First-principles data

Formula  Symmetry  Theory  Density of electronic states at ε$_{F}$ [per eV per atom]
EuIrIn$_{4}$  Pmma, No. 51  r2SCAN meta-GGA  0.41
La2MgPd3Si4  P-4m2  r2SCAN meta-GGA  0.35
CoTe$_{2}$I  P-1, No. 2  r2SCAN+rVV10  0.50
AlGe  Cmc2$_{1}$, No. 36  r2SCAN meta-GGA  0.14
CoPd$_{2}$S$_{2}$  Ibam, No. 72  r2SCAN meta-GGA  0.48
CaCu$_{2}$In$_{3}$  Cmcm, No. 63  r2SCAN meta-GGA  0.21
Ca$_{2}$Pt$_{6}$Ge  C2/m, No. 12  r2SCAN meta-GGA  0.33
Y$_{6}$AgIn$_{3}$  P2$_{1}$/m, No. 11  r2SCAN meta-GGA  0.71